DFT results

compound, symmetry, case, method, result, lab value
B2 FeCo, -, "double counting: fixed, kelvin: 600", "PBEsol+DMFT at 600 K with a fixed double counting, paramagnetic", energy gap from paramagnetic DMFT 0.0 eV; largest screened local moment along one axis from paramagnetic DMFT 2.4 μ_B; highest DMFT-calculated instantaneous local moment along the quantization axis 2.67 μ_B, "FeCo (phase not stated): band gap 0 eV (metallic, no gap)"
CaF2-type nickel disilicide, -, "double counting: fixed, kelvin: 600", "PBEsol+DMFT at 600 K with a fixed double counting, paramagnetic", energy gap from paramagnetic DMFT 0.0 eV; mass enhancement m*/m from DFT+DMFT 1.1; Sommerfeld coefficient γ per formula unit from DMFT 2.1 mJ/(mol K²); largest screened local moment along one axis from paramagnetic DMFT 0.0 μ_B; highest DMFT-calculated instantaneous local moment along the quantization axis 0.98 μ_B, -
Sb2 Ti5 V1, "P-4m2, tetragonal", "double counting: fixed, kelvin: 600", "PBEsol+DMFT at 600 K with a fixed double counting, paramagnetic", energy gap from paramagnetic DMFT 0.0 eV; mass enhancement m*/m from DFT+DMFT 1.4; Sommerfeld coefficient γ per formula unit from DMFT 51.0 mJ/(mol K²); largest screened local moment along one axis from paramagnetic DMFT 1.0 μ_B; highest DMFT-calculated instantaneous local moment along the quantization axis 2.19 μ_B, -
Ni1 Pd2 Zn1, "P4/mmm, tetragonal", "double counting: fixed, kelvin: 600", "PBEsol+DMFT at 600 K with a fixed double counting, paramagnetic", energy gap from paramagnetic DMFT 0.0 eV; largest screened local moment along one axis from paramagnetic DMFT 0.7 μ_B; highest DMFT-calculated instantaneous local moment along the quantization axis 1.06 μ_B, -